DFT results

1. tetragonal ZrFeRu2C [P4/mmm, #123], Mössbauer hyperfine parameters of 99Ru: r²SCAN isomer shift against Ru metal (Ru) -0.22 mm/s, quadrupole coupling (Ru) -0.43 mm/s, field gradient Vzz (Ru) -5.56 ×10²¹ V/m², field gradient's asymmetry (Ru) 0.40
2. tetragonal LaFeRuGe2 [I-4m2, #119], Mössbauer hyperfine parameters of 99Ru: r²SCAN isomer shift against Ru metal (Ru) -0.43 mm/s, quadrupole coupling (Ru) -0.12 mm/s, field gradient Vzz (Ru) -1.58 ×10²¹ V/m², field gradient's asymmetry (Ru) 0.26
3. tetragonal Hf3Ru2Pt [P4/mmm, #123], Mössbauer hyperfine parameters of 99Ru: r²SCAN isomer shift against Ru metal (Ru) -0.06 mm/s, quadrupole coupling (Ru) 0.16 mm/s, field gradient Vzz (Ru) 2.10 ×10²¹ V/m², field gradient's asymmetry (Ru) 0.00
4. monoclinic RuO(PO4) [C2/c, #15], Mössbauer hyperfine parameters of 99Ru: r²SCAN isomer shift against Ru metal (Ru) 0.00 mm/s, quadrupole coupling (Ru) -1.03 mm/s, field gradient Vzz (Ru) -13.3 ×10²¹ V/m², field gradient's asymmetry (Ru) 0.07
5. orthorhombic V6W5Ru [Immm, #71], Mössbauer hyperfine parameters of 99Ru: r²SCAN isomer shift against Ru metal (Ru) 0.12 mm/s, quadrupole coupling (Ru) 0.03 mm/s
6. monoclinic V2RuPd6 [C2/m, #12], Mössbauer hyperfine parameters of 99Ru: r²SCAN isomer shift against Ru metal (Ru) -0.11 mm/s, quadrupole coupling (Ru) -0.35 mm/s, field gradient Vzz (Ru) -4.53 ×10²¹ V/m², field gradient's asymmetry (Ru) 0.01
7. tetragonal Zr2RuPdBi2 [I-42d, #122], Mössbauer hyperfine parameters of 99Ru: r²SCAN isomer shift against Ru metal (Ru) -0.39 mm/s, quadrupole coupling (Ru) 0.04 mm/s, field gradient Vzz (Ru) 0.57 ×10²¹ V/m², field gradient's asymmetry (Ru) 0.00
8. Hf5Co4Ru [P4/mmm], 99Ru Mössbauer spectrum: r²SCAN isomer shift against Ru metal (Ru) -0.02 mm/s, quadrupole coupling (Ru) 0.07 mm/s
9. TaFeRuGe [F-43m], 99Ru Mössbauer spectrum: r²SCAN isomer shift against Ru metal (Ru) -0.28 mm/s, quadrupole coupling (Ru) -0.05 mm/s, field gradient Vzz (Ru) -0.58 ×10²¹ V/m², field gradient's asymmetry (Ru) 0.00
10. orthorhombic V4RuIr3 [Pmc21, #26], Mössbauer hyperfine parameters of 99Ru: r²SCAN isomer shift against Ru metal (Ru) 0.01 mm/s, quadrupole coupling (Ru) 0.15 mm/s, field gradient Vzz (Ru) 1.87 ×10²¹ V/m², field gradient's asymmetry (Ru) 0.29
11. hexagonal Zr6RuGe2 [P-62m, #189], Mössbauer hyperfine parameters of 99Ru: r²SCAN isomer shift against Ru metal (Ru) 0.34 mm/s, quadrupole coupling (Ru) 0.97 mm/s, field gradient Vzz (Ru) 12.5 ×10²¹ V/m², field gradient's asymmetry (Ru) 0.00
12. Ni2RuRh [I-4m2], 99Ru Mössbauer spectrum: r²SCAN isomer shift against Ru metal (Ru) -0.03 mm/s, quadrupole coupling (Ru) 0.07 mm/s, field gradient Vzz (Ru) 0.92 ×10²¹ V/m², field gradient's asymmetry (Ru) 0.00
13. MnRuPt6 [C2/m], 99Ru Mössbauer spectrum: r²SCAN isomer shift against Ru metal (Ru) -0.40 mm/s, quadrupole coupling (Ru) 0.16 mm/s, field gradient Vzz (Ru) 2.04 ×10²¹ V/m², field gradient's asymmetry (Ru) 0.72
14. CoRuAlGe [F-43m], 99Ru Mössbauer spectrum: r²SCAN isomer shift against Ru metal (Ru) -0.43 mm/s, quadrupole coupling (Ru) 0.03 mm/s, field gradient Vzz (Ru) 0.42 ×10²¹ V/m², field gradient's asymmetry (Ru) 0.00